First-principles data

monoclinic Lu2VMnC3 [Cm, No. 8], double counting: fixed, bands: r2scan, kelvin: 600
functional: r2SCAN+DMFT at 600 K with a fixed double counting, paramagnetic
energy gap from paramagnetic DMFT: 0.0 eV
DMFT mass enhancement 1/Z: 1.50
DMFT electronic specific heat coefficient per formula unit: 12.2 mJ/(mol K²)
maximum single-axis long-lived local moment of the paramagnetic phase from DMFT: 0.42 μB
maximum instantaneous local moment along a single axis (DMFT): 1.92 μB

triclinic TlRe3Se4Cl2 [P-1, No. 2]
functional: r2SCAN+rVV10
formation energy relative to the convex hull: 0.0 meV atom⁻¹
E_coh per atom: 4.70 eV atom⁻¹
D_calc: 8.09 g/cm3
spin-orbit-corrected formation energy per atom: -0.684 eV atom⁻¹